Simulation summary

HSE06 gives MgMnSi2O6 in C2/c a calculated band gap E_g of 4.53 eV.